| Compound | Symmetry | Functional | Result |
|---|---|---|---|
| RbK3Cr2O8 | P-3m1 | DFT (r2SCAN) | magnitude of the Cr quadrupole coupling constant 2.61 MHz; max. NQR freq. (Cr) 1.31 MHz |
| TiY2Tl2S6 | C2/m | r2SCAN+rVV10 | magnitude of the Ti quadrupole coupling constant 4.22 MHz; max. NQR freq. (Ti) 0.882 MHz |
| PdSrBaSi | R3m | r2SCAN+rVV10 | magnitude of the Sr quadrupole coupling constant 0.680 MHz; max. NQR freq. (Sr) 0.113 MHz; principal EFG component Vzz at the Pd site 11.3 ×10²¹ V/m²; ηQ(Pd) 0.00; magnitude of the Pd quadrupole coupling constant 180 MHz; max. NQR freq. (Pd) 54.0 MHz |
| Al3ZnPd | Cmce | DFT (r2SCAN) | magnitude of the Zn quadrupole coupling constant 8.57 MHz; max. NQR freq. (Zn) 2.45 MHz |
| RbAgMnBr6 | P312 | r2SCAN+U+rVV10 | magnitude of the Br quadrupole coupling constant 217 MHz; max. NQR freq. (Br) 118 MHz |
| MoMgTeO6 | P21212 | r2SCAN+rVV10 | magnitude of the Mo quadrupole coupling constant 5.05 MHz; max. NQR freq. (Mo) 1.43 MHz; principal EFG component Vzz at the Te site -52.3 ×10²¹ V/m²; ηQ(Te) 0.66 |
| MnK2Sb2Se6 | C2/m | r2SCAN+rVV10 | magnitude of the Mn quadrupole coupling constant 18.7 MHz; max. NQR freq. (Mn) 5.57 MHz; principal EFG component Vzz at the Sb site 0.78 ×10²¹ V/m²; ηQ(Sb) 0.32; magnitude of the Sb quadrupole coupling constant 10.2 MHz; max. NQR freq. (Sb) 3.00 MHz |
| C4H10I3NZr | P-1 | r2SCAN+rVV10 | magnitude of the Zr quadrupole coupling constant 44.6 MHz; max. NQR freq. (Zr) 12.4 MHz |
| ZrInMnSe3 | Cmcm | DFT (r2SCAN) | magnitude of the In quadrupole coupling constant 38.3 MHz; max. NQR freq. (In) 5.96 MHz; principal EFG component Vzz at the Zr site 1.42 ×10²¹ V/m²; ηQ(Zr) 0.16; magnitude of the Zr quadrupole coupling constant 6.04 MHz; max. NQR freq. (Zr) 1.80 MHz |
| GaZn6Mg2 | P-3m1 | DFT (r2SCAN) | magnitude of the Zn quadrupole coupling constant 4.43 MHz; max. NQR freq. (Zn) 1.32 MHz; principal EFG component Vzz at the Ga site -4.27 ×10²¹ V/m²; ηQ(Ga) 0.00; magnitude of the Ga quadrupole coupling constant 17.6 MHz; max. NQR freq. (Ga) 8.82 MHz |
| C5H12BrNO | P21/m | r2SCAN+rVV10 | magnitude of the N quadrupole coupling constant 1.31 MHz; max. NQR freq. (N) 0.984 MHz; principal EFG component Vzz at the Br site 6.28 ×10²¹ V/m²; ηQ(Br) 0.10; magnitude of the Br quadrupole coupling constant 46.9 MHz; max. NQR freq. (Br) 23.5 MHz |
| AlC4N2H4Br3 | C2/c | r2SCAN+rVV10 | magnitude of the N quadrupole coupling constant 3.29 MHz; max. NQR freq. (N) 2.82 MHz |